Computed values

- calcium copper silicide (Ca₂Cu₃Si) (space group No. 166): r2SCAN meta-GGA electrons per atom (filled shells, Cu 3d) 9.8, band centre from the Fermi level (filled shells, Cu 3d) -3.21 eV, electrons per atom (filled shells, Si 3p) 3.7, band centre from the Fermi level (filled shells, Si 3p) -3.11 eV
- Au4GaSn (space group Cmc21): r2SCAN meta-GGA electrons per atom (filled shells, Au 5d) 9.7, band centre from the Fermi level (filled shells, Au 5d) -4.74 eV, electrons per atom (filled shells, Ga 4s) 1.4, band centre from the Fermi level (filled shells, Ga 4s) -6.64 eV, electrons per atom (filled shells, Ga 4p) 2.3, band centre from the Fermi level (filled shells, Ga 4p) -4.32 eV
- lanthanum cobalt fluoride (LaCoF₅) (space group No. 15): r²SCAN+U electrons per atom (filled shells, La 5d) 0.9, band centre from the valence band top (filled shells, La 5d) -4.35 eV, electrons per atom (filled shells, La 4f) 0.2, band centre from the valence band top (filled shells, La 4f) -3.63 eV, electrons per atom (filled shells, Co 3d) 7.1, band centre from the valence band top (filled shells, Co 3d) -2.11 eV
- Sc-Ni-Sn compound Sc₆NiSn₂ (space group No. 189): r2SCAN meta-GGA electrons per atom (filled shells, Sn 5p) 3.4, band centre from the Fermi level (filled shells, Sn 5p) -2.56 eV
- Ba-Ag-In compound Ba₄AgIn₃ (space group No. 123): r2SCAN meta-GGA electrons per atom (filled shells, Ba 5p) 6.0, band centre from the Fermi level (filled shells, Ba 5p) -14.16 eV, electrons per atom (filled shells, Ag 4d) 9.9, band centre from the Fermi level (filled shells, Ag 4d) -4.68 eV, electrons per atom (filled shells, In 5s) 1.7, band centre from the Fermi level (filled shells, In 5s) -5.02 eV
- Ti-Co-Pt compound Ti₁₁Co₄Pt₉ (space group No. 10): r2SCAN meta-GGA electrons per atom (filled shells, Ti 3d) 2.9, band centre from the Fermi level (filled shells, Ti 3d) -2.34 eV, electrons per atom (filled shells, Co 3d) 7.9, band centre from the Fermi level (filled shells, Co 3d) -2.13 eV, electrons per atom (filled shells, Pt 5d) 8.9, band centre from the Fermi level (filled shells, Pt 5d) -4.09 eV
- La3MoO7 (space group Cmcm): r²SCAN+U electrons per atom (filled shells, La 5d) 1.1, band centre from the valence band top (filled shells, La 5d) -3.51 eV, electrons per atom (filled shells, La 4f) 0.2, band centre from the valence band top (filled shells, La 4f) -2.47 eV, electrons per atom (filled shells, Mo 4d) 3.4, band centre from the valence band top (filled shells, Mo 4d) -4.56 eV
- Ge₃Lu₅O (space group No. 140): r2SCAN meta-GGA electrons per atom (filled shells, Lu 5d) 2.0, band centre from the Fermi level (filled shells, Lu 5d) -3.18 eV, electrons per atom (filled shells, Lu 4f) 14, band centre from the Fermi level (filled shells, Lu 4f) -5.33 eV, electrons per atom (filled shells, Ge 4s) 1.3, band centre from the Fermi level (filled shells, Ge 4s) -8.88 eV
- strontium tin vanadium oxide (Sr₄Sn₃VO₁₂) (space group No. 69): r²SCAN+U electrons per atom (filled shells, Sn 5s) 0.5, band centre from the valence band top (filled shells, Sn 5s) -8.29 eV, electrons per atom (filled shells, Sn 5p) 0.9, band centre from the valence band top (filled shells, Sn 5p) -5.51 eV, electrons per atom (filled shells, V 3d) 2.9, band centre from the valence band top (filled shells, V 3d) -3.65 eV
- lithium copper hafnium sulfide (Li₂Cu₂HfS₄) (space group No. 12): r2SCAN meta-GGA electrons per atom (filled shells, Cu 3d) 9.7, band centre from the valence band top (filled shells, Cu 3d) -2.36 eV, electrons per atom (filled shells, Hf 5d) 2.8, electrons per atom (filled shells, S 3p) 4.9, band centre from the valence band top (filled shells, S 3p) -3.79 eV
- rubidium lead zirconium selenide (Rb₂PbZrSe₄) (space group No. 10): r²SCAN+rVV10 electrons per atom (filled shells, Rb 4p) 6.0, band centre from the valence band top (filled shells, Rb 4p) -11.53 eV, electrons per atom (filled shells, Pb 6s) 1.9, band centre from the valence band top (filled shells, Pb 6s) -7.14 eV, electrons per atom (filled shells, Pb 6p) 1.6, electrons per atom (filled shells, Zr 4d) 2.6
- La-Fe-In compound LaFeIn₂ (space group No. 63): r2SCAN meta-GGA electrons per atom (filled shells, La 5d) 2.2, band centre from the Fermi level (filled shells, La 5d) -1.94 eV, electrons per atom (filled shells, La 4f) 0.1, band centre from the Fermi level (filled shells, La 4f) -1.31 eV, electrons per atom (filled shells, Fe 3d) 6.6, band centre from the Fermi level (filled shells, Fe 3d) -2.64 eV
- AcH₂NO₅ (space group No. 4): r²SCAN+rVV10 electrons per atom (filled shells, H 1s) 0.3, band centre from the valence band top (filled shells, H 1s) -4.70 eV, electrons per atom (filled shells, O 2p) 4.6, band centre from the valence band top (filled shells, O 2p) -2.55 eV
- yttrium bismuth tungsten oxide (YBi₂WO₈) (space group No. 65): r2SCAN meta-GGA electrons per atom (filled shells, W 5d) 3.0, band centre from the Fermi level (filled shells, W 5d) -5.15 eV, electrons per atom (filled shells, O 2p) 4.9, band centre from the Fermi level (filled shells, O 2p) -3.29 eV
- potassium barium mercury antimonide (K₂BaHgSb₂) (space group No. 26): r²SCAN+rVV10 electrons per atom (filled shells, K 3p) 6.0, band centre from the valence band top (filled shells, K 3p) -15.04 eV, electrons per atom (filled shells, Ba 5p) 6.0, band centre from the valence band top (filled shells, Ba 5p) -13.42 eV, electrons per atom (filled shells, Hg 5d) 10, band centre from the valence band top (filled shells, Hg 5d) -7.01 eV
- Rb3Ag2ZnF9 (space group P-3m1): r2SCAN meta-GGA electrons per atom (filled shells, F 2p) 5.7, band centre from the valence band top (filled shells, F 2p) -3.49 eV